the cesium lanthanum molybdenum oxide CsLaMo2O8 (P-3m1) was studied in r²SCAN, where its main component V_zz of the EFG tensor at Cs equals -4.83 ×10²¹ V/m², its η_Q(Cs) equals 0.00, its modulus of the cesium nuclear quadrupole coupling e²Qq/h equals 0.400 MHz, its highest-frequency Cs NQR line equals 0.086 MHz, its main component V_zz of the EFG tensor at La equals -10.1 ×10²¹ V/m² and its η_Q(La) equals 0.00.
intermetallic LaAuGa2 (Cmcm) was studied in r²SCAN, where its main component V_zz of the EFG tensor at La equals 5.44 ×10²¹ V/m², its η_Q(La) equals 0.00, its modulus of the lanthanum nuclear quadrupole coupling e²Qq/h equals 27.1 MHz and its highest-frequency La NQR line equals 5.81 MHz.